* Zr6ZnAg [No. 200]: DFT-PBEsol frequency of the lowest Γ-point optical mode (negative values denote imaginary frequencies) 99.88 cm^-1, λ 0.921, mean free path le of conduction electrons at 300 K 2.275 nm
* AgSn2Te3 [No. 71]: DFT-r2SCAN magnetization M 0.0 μ_B/atom